With PBEsol, we obtain for Sc2RuAgC (space group P4/mmm) a cell volume V (Z = 1) of 79.03 Å³ and a volume per atom of 15.81 Å³.